NiPdGa (space group Pnma) by r2SCAN meta-GGA -> unscreened intraband plasma energy 4.06 eV, smallest eigenvalue of the unscreened plasma frequency tensor 2.90 eV, lowest plasmon excitation energy 14.16 eV, LSPR quality factor −ε′/ε″ (λ = 633 nm) 0.31, solar absorptance of an opaque sample 39 %, visible transmittance T_vis at a film thickness of 10 nm 28 %
La3Mg5 (space group Im-3m) by r2SCAN meta-GGA -> unscreened intraband plasma energy 2.77 eV, lowest plasmon excitation energy 10.44 eV, LSPR quality factor −ε′/ε″ (λ = 633 nm) 0.37, solar absorptance of an opaque sample 36 %, visible transmittance T_vis at a film thickness of 10 nm 26 %, average interband ε₂ between 800 and 2500 nm 44